tetragonal BaAg2Ge2 (No. 139) was studied in r2SCAN, where its resistivity at 300 K (a) equals 22 μΩ cm and its resistivity at 300 K (c) equals 12 μΩ cm.
orthorhombic LiGdMnO3 (No. 63) was studied in r²SCAN+U, where its energy above hull equals 299 meV/atom and its density equals 6.17 g/cm³.
Within r2SCAN, rhombohedral PaPu2Zn6 (No. 166) is found to have a states at Fermi level with spin-orbit coupling of 0.49 per eV per atom.
Within r²SCAN+rVV10, tetragonal ordered AgI0.25Cl0.75 (No. 121) is found to have an energy above hull of 76 meV/atom, a cohesive energy of 2.75 eV/atom, a density of 4.92 g/cm³ and a formation energy with spin-orbit coupling of -0.489 eV/atom.